Calculated properties

compound & space group & functional & remark & magnetic moment per formula unit [μB] \\
\hline
HgSiS3 & Pnma & DFT-r2SCAN & - & 0.00 \\
Ca3WO6 (tricalcium tungstate) & P2_1/c & DFT-r2SCAN & - & 0.00 \\
Sn2Zr & Fddd & r2SCAN+rVV10 & - & 0.00 \\
PbY2Te4 & Pnma & r2SCAN+rVV10 & - & 0.00 \\
MoCuAl2 & P4/mmm & r2SCAN+SOC & other calculations of this phase find no net moment & 0.63 \\
Li7BiTe2 & Immm & r2SCAN+rVV10 & - & 0.00 \\
Fe3Al (triiron aluminide) & Fm-3m & DFT-r2SCAN & - & 7.43 \\
Be4CoNi3 & Cmmm & DFT-r2SCAN & - & 0.00 \\
Cu5S4 & I-42m & r2SCAN+rVV10 & - & 0.00 \\
Cu2S2Se2SiZn & Pc & DFT-HSE06 & - & 0.00 \\
BaCuSF (barium copper sulfide fluoride) & P4/nmm & DFT-r2SCAN & - & 0.00 \\
LaO6SbW & Pna2_1 & DFT-r2SCAN & - & 0.00 \\
Al2S5Zn2 & P3m1 & r2SCAN+rVV10 & - & 0.00 \\
Na2Nb4O11 & C2/m & DFT-r2SCAN & - & 0.00 \\
orthorhombic holmium ferrite & - & revPBE & in its own antiferromagnetic order; 4f moments left out & 0.00 \\
Ag2MgGeTe4 & I-4 & DFT-HSE06 & - & 0.00 \\
CdAs2 (cadmium diarsenide) & P2_1/c & r2SCAN+rVV10 & - & 0.00 \\
CrPdPt4 & Pmmm & DFT-r2SCAN & - & 0.00 \\
FeGaV & I4mm & DFT-r2SCAN & - & 0.7 \\
GaHfNiRh & F-43m & DFT-r2SCAN & - & 0.00 \\
C40 vanadium disilicide & - & DFT-r2SCAN & the magnetic order is undecided & 0.19 \\
AsIn3P2 & Cc & DFT-HSE06 & - & 0.00 \\
Ga6La3ScTi5 & F222 & DFT-r2SCAN & another spin order may be lower & 6.01 \\
Ti3Fe5Ge2 & R-3m & DFT-r2SCAN & - & 0.00 \\
LiNaNb2O6 & P2/m & DFT-PBE & - & 0.00 \\
Co4MgY & F-43m & PBEsol+SOC & - & 4.67 \\
VO (vanadium(II) oxide) & P-62m & DFT-PBEsol & other calculations of this phase find no net moment & 0.61 \\
Sc5Si6 & Cmmm & DFT-r2SCAN & - & 0.00 \\
BiClGd4O4 & Cmmm & r2SCAN+rVV10 & - & 0.00 \\
HoInNi4 & Cmmm & DFT-r2SCAN & 4f moments left out & 0.00 \\
Ag4V2O7 (silver pyrovanadate) & C2/c & DFT-r2SCAN & - & 0.00 \\
Co4CuC4 & P-3m1 & DFT-r2SCAN & the magnetic order is undecided & 7.06 \\